Q: What does HSE06 with r2SCAN's spin-orbit shift give for WTeSe on HfNBr?
A: The calculated lower sheet's gap is 2.972 eV and the calculated upper sheet's gap is 1.493 eV.

Q: What does OFR2 give for CaYFe₂O₅ [P4/mmm]?
A: The net magnetic moment is 0.83 μB/atom.

Q: What does r²SCAN give for the (103) surface of stannite Cu2MnSnSe4 [I-42m] (ending in Cu over Se and Sn and, on the other side, ending in Se over Mn)?
A: The mean surface energy is 0.49 J/m² and the mean tensile surface stress averaged over directions is 0.4 N/m.

Q: What does r2SCAN+U give for Rb3Zn2CoF9 [P-3m1]?
A: The electrons per atom (filled shells, Rb 4p) is 6.0, the band centre from the valence band top (filled shells, Rb 4p) is -8.38 eV, the electrons per atom (filled shells, Zn 3d) is 10, the band centre from the valence band top (filled shells, Zn 3d) is -4.10 eV, the electrons per atom (filled shells, Co 3d) is 7.1 and the band centre from the valence band top (filled shells, Co 3d) is -2.08 eV.

Q: What does r²SCAN give for SrCa₂BN₃ [P4/mmm]?
A: The energy above hull is 44 meV/atom, the cohesive energy is 4.96 eV/atom and the density is 3.31 g/cm³.

Task: estimate the r²SCAN result for Zr₄InC₂As [P6̄m2].
Answer: reflectance (450 nm) 41 %, reflectance (550 nm) 45 %, reflectance (633 nm) 48 % and reflectance (650 nm) 48 %

Q: What does r²SCAN give for BaTaO3 [Pm-3m]?
A: The rms displacement along one axis at 0 K (Ba) is 0.035 Å, the rms displacement along one axis at 0 K (Ta) is 0.025 Å and the rms displacement along one axis at 0 K (O) is 0.054 Å.

Task: estimate the r2SCAN + spin-orbit coupling result for Ag₃Bi₃TiS₈ [R3̄m] (remark: The undoped crystal's own electrons and holes change the coefficient by 10 μV/K or more up to 10¹⁸ per cm³ at 600 K and up to 10¹⁹ at 900 K, and the second set's often at heavier doping and lower temperature too. Those values hang on the gap, and on giving electrons and holes the same relaxation time. r2SCAN usually makes a gap too narrow. HSE06 gives these bands a gap of 0.89 eV).
Answer: undoped conductivity over relaxation time (300 K) 0.00025 ×10¹⁸ per Ω m s, undoped conductivity over relaxation time (600 K) 0.14 ×10¹⁸ per Ω m s and undoped conductivity over relaxation time (900 K) 1.3 ×10¹⁸ per Ω m s

Task: estimate the optB86b-vdW+SOC result for wolframite-type FeMoO₄.
Answer: net magnetic moment 0.67 μB/atom

Q: What does r²SCAN give for the MgV₄GaC₂(112̄0) surface [P6̄m2] (5.8 Å slab)?
A: The calculated band gap is 0.00 eV.

Task: estimate the r2SCAN+rVV10 result for Sn₃Se₂Te [P3̄m1] (lattice parameters set to Ge₃Se₂Te values).
Answer: shear modulus (Hill average) 32.11 GPa, Young's modulus (Hill average) 86.51 GPa and Poisson's ratio (Hill average) 0.347

Task: estimate the r²SCAN result for BaCrPO₆ [P312] (lattice parameters set to BaMoPO₆ values).
Answer: shear modulus (Hill average) 47.68 GPa, Young's modulus (Hill average) 121.3 GPa, elastic constant C11 218.3 GPa, elastic constant C12 90.02 GPa, elastic constant C13 31.70 GPa and elastic constant C33 115.6 GPa